r²SCAN+rVV10 run on MnGeTe₂ (Pmn2₁) finished: average volume per atom = 28.8 A^3/atom
DFT-LDA run on MgHfAgZn (F-43m) finished: compression modulus = 113 GPa
DFT (r2SCAN) run on LiCuUS₃ (Cmcm) finished: net magnetic moment μ = 0.33 μ_B/atom
hybrid DFT (HSE06) run on BeGeBr4 (Cmcm) finished: calculated E_g = 4.00 eV
DFT (r2SCAN) run on Sc₆SbS₅ (C2/m) finished: bandgap calculated with spin–orbit coupling (SOC) = 0.00 eV
DFT (r2SCAN) run on non-crystalline CoZrB (atomic ratio Co:Zr:B = 69:7:24) (remark: a learned potential made the glass) finished: harmonic phonon specific heat at 100 K = 0.218 J/(g K), harmonic phonon specific heat at 150 K = 0.310 J/(g K), harmonic phonon specific heat at 200 K = 0.367 J/(g K), harmonic phonon specific heat at 250 K = 0.404 J/(g K), harmonic phonon specific heat at 300 K = 0.428 J/(g K), harmonic phonon specific heat at 400 K = 0.457 J/(g K)
r²SCAN+rVV10 run on CsRb₂PbBr₅ (Immm) finished: hull distance = 55 meV/atom, E_coh per atom = 3.10 eV atom⁻¹, crystal density = 3.98 g/cm³, formation energy E_f calculated with spin–orbit coupling (SOC) = -1.628 eV atom⁻¹
r²SCAN+rVV10 run on Ti₄ZnBi₂ (I4/mcm) finished: maximum atomic magnetic moment μ_max = 0.90 μB, volume magnetization μ_0M = 0.40 T, magnitude of the spin polarization at the Fermi level = 29 %, energy of the lowest non-ferromagnetic order relative to the ferromagnetic state = 13 meV per magnetic atom
DFT (r2SCAN) run on Zn3As2 (P42/nmc) finished: d_NN(Zn–As) = 2.41 Å
DFT (r2SCAN) run on Y₃Ni₂Si₄ (C2/m) finished: 4d-projected local density of states at the Fermi level per eV per yttrium atom = 0.65, 3d-projected local density of states at the Fermi level per eV per nickel atom = 0.59, 3p-projected local density of states at the Fermi level per eV per silicon atom = 0.26
DFT (r2SCAN) run on CeAu₄Si₂ (Cmmm), (001) facet, Au₂Si₂ termination above CeAu₂ finished: WF = 5.02 eV
optB88-vdW run on MgLaSn₂ (P4/mmm) finished: lowest ω_opt(Γ) (< 0 if imaginary) = 61.65 cm^-1